DFT results

* Ni₂O(PO₄) [I4₁/amd]: PBE total magnetic moment 0.00 μB per formula unit
* RbSc₂Hf₅N₈ [P3̄m1]: r2SCAN total magnetic moment 0.00 μB per formula unit
* BaLa₂Mo₂O₃N₄ [I4/mmm]: r2SCAN+rVV10 total magnetic moment 0.00 μB per formula unit
* AgScSe₂ [P3̄m1]: r2SCAN total magnetic moment 0.00 μB per formula unit